At the PET-OMat-S (machine-learned potential) level, MoTiN₂ (P6̄m2) shows a unit cell volume of 39.70 Å³ and a number of formula units Z of 1.